{"formula": "PtNbTiHf", "sg": "#99", "xc": "r2SCAN", "remark": "metallic, and in good metals electrons carry most of the heat", "Pugh's ductility index (B/G)": 2.98, "longitudinal sound velocity [km/s]": 4.45, "transverse elastic wave velocity vt [km/s]": 2.14, "Debye sound velocity vD [km/s]": 2.41, "characteristic Debye temperature Θ [K]": 276, "κph,min [W/m·K]": 0.72}
{"formula": "Al2BaSe4", "sg": "#66", "xc": "r2SCAN+rVV10", "barium 5p occupation number per atom": 6.0, "VBM-referenced center of mass of the occupied Ba 5p partial DOS [eV]": -11.99, "aluminum 3p occupation number per atom": 1.7, "selenium 4p occupation number per atom": 4.8, "VBM-referenced center of mass of the occupied Se 4p partial DOS [eV]": -1.58}
{"formula": "Co2Se", "sg": "#63", "xc": "r2SCAN+rVV10", "E_exf [meV Å⁻²]": 28.5, "energy cost per atom of exfoliating a layer [meV per atom]": 61, "monolayer density of states at the Fermi level [per eV per atom]": 0.69, "monolayer work function [eV]": 5.14, "single-layer total magnetization [μB per formula unit]": 3.22}
{"formula": "Ba4GaTaO8", "sg": "Cmmm", "xc": "r2SCAN shifted to the HSE06 gap", "E_onset (direct absorption, α = 1/μm) [eV]": 5.04, "theoretical E_onset − Eg [eV]": 0.20, "E_onset (direct absorption, α = 10/μm) [eV]": 5.72, "optical absorption coefficient for vertical transitions at a wavelength of 589 nm [per μm]": 0.00, "ideal solar conversion efficiency of a 0.5 micron thick PV cell without phonon-assisted absorption [%]": 0.0}
{"formula": "Co4La2Sr2Ba4O15", "sg": "#9", "xc": "r2SCAN+U", "effective density of states in the valence band at 300 K [cm^-3]": 7e+20, "spacing between the uppermost valence band and the next one of like spin [eV]": 0.00, "magnitude of the VBM offset between spin channels [eV]": 0.05}
{"formula": "TiTl2LiBr6", "sg": "#12", "xc": "r2SCAN+U+rVV10", "mean atomic volume [Å³/atom]": 28.1}
{"formula": "EuSrH2I2", "sg": "#99", "xc": "r2SCAN+rVV10", "magnitude of ms(Eu) with SOC [μB]": 6.70, "net μ_spin (SOC) [μB per formula unit]": 6.98}
{"formula": "Al6B", "sg": "Pmmm", "case": "no spin", "xc": "r2SCAN", "E_f [eV atom⁻¹]": 0.06}
{"formula": "lisiguangite (PtCuBiS3)", "case": "S vacancy defect, under growth conditions most conducive to the defect, on the 4a site at (0.24, 0.13, 0.91)", "xc": "r2SCAN with HSE06 band edges", "E_f(q = 0, EF = E_VBM) [eV]": 1.45, "E_f(q = -1, EF = E_VBM) [eV]": 2.58, "E_f(q = -2, EF = E_VBM) [eV]": 3.76}
{"formula": "Mo3W6Nb2", "sg": "#12", "xc": "r2SCAN", "width of the photon-energy range with hyperbolic dispersion [eV]": 0.00, "interband ε2 averaged over 800–2500 nm": 41}
{"formula": "Tl4Ta2S11", "sg": "P-1", "xc": "r2SCAN+rVV10", "elastic modulus c45 [GPa]": -0.1, "elastic modulus c46 [GPa]": 0.1, "elastic modulus c56 [GPa]": 0.5}
{"formula": "Ca2ScO3", "sg": "Immm", "xc": "r2SCAN", "relative mass increase Δm/m0 for the first Mg uptake step [%]": 14.0}
{"formula": "SnRhZr", "sg": "#190", "xc": "r2SCAN", "percent expansion of the a axis for 1% volume expansion": 0.27, "per cent change in c-axis length for a unit-cell volume change of 1 per cent": 0.47}
{"formula": "ZnScMo3O8", "sg": "Cc", "xc": "r2SCAN+U", "bulk elastic modulus [GPa]": 148}
{"formula": "Rh2Si3Bi", "sg": "#11", "xc": "r2SCAN", "magnetic moment per atom [Bohr magnetons per atom]": 0.00}
{"formula": "BiCaBa2O6", "sg": "#148", "xc": "r2SCAN", "magnitude of the Ca quadrupole coupling constant [MHz]": 0.749, "highest zero-field quadrupole resonance frequency of the Ca nuclei [MHz]": 0.160, "Vzz at the Bi nucleus [×10²¹ V/m²]": 1.65, "bismuth electric field gradient (EFG) asymmetry parameter": 0.00, "magnitude of the Bi quadrupole coupling constant [MHz]": 16.8, "highest zero-field quadrupole resonance frequency of the Bi nuclei [MHz]": 2.80}
{"formula": "Y2Te2S", "sg": "#72", "xc": "r2SCAN and r2SCAN+rVV10", "highest polar longitudinal optical phonon frequency [cm-1]": 347}
{"formula": "YMgO4B", "sg": "#62", "xc": "r2SCAN", "shortest B–O bond length [angstrom]": 1.38, "shortest Mg–O bond length [angstrom]": 1.96, "shortest Y–O bond length [angstrom]": 2.16}
{"formula": "Al11PdMg17", "sg": "#8", "xc": "r2SCAN", "ρλ along the worst axis [×10⁻¹⁶ Ω m²]": 20.9}
{"formula": "PtIrSb4", "sg": "#14", "xc": "r2SCAN", "average partial charge on iridium by Bader partitioning [e]": -0.88, "average partial charge on platinum by Bader partitioning [e]": -0.88, "average partial charge on antimony by Bader partitioning [e]": 0.44}
{"formula": "RuTaC", "sg": "#189", "case": "in the ZrRuC lattice", "xc": "WC", "DOS near EF (about ±0.2 eV) [states/eV per atom]": 0.594}
{"formula": "Al6CuAgBa2", "sg": "#166", "xc": "HISS", "mean atomic volume [Å³/atom]": 23.7}
{"formula": "V2Hg3O6", "sg": "#12", "xc": "r2SCAN", "rigidity modulus [GPa]": 12, "Young's modulus (Y) [GPa]": 32}
{"formula": "As2TeSe2", "sg": "#166", "case": "conduction-band electrons", "xc": "HSE06 + spin-orbit coupling", "S at carrier concentration 1e+18 cm⁻³ and T = 300 K [uV/K]": -346, "S at carrier concentration 1e+19 cm⁻³ and T = 300 K [uV/K]": -165, "S at carrier concentration 1e+20 cm⁻³ and T = 300 K [uV/K]": -72, "S at carrier concentration 1e+21 cm⁻³ and T = 300 K [uV/K]": -31}